Simulation summary

| formula | space group | theory | unit cell volume [Å³] | number of atoms in the cell | volume per atom [Å³] |
|---|---|---|---|---|---|
| Pt4In3Ga | Fmmm | DFT-PBEsol | 537.8 | 32 | 16.81 |